Computed values

Cl on O's site in Ca3SiO in Pnma (in the growth that favours it most) was studied in r2SCAN with HSE06 band edges (remark: further charges may be stable), where its formation energy with the Fermi level at midgap equals 2.03 eV.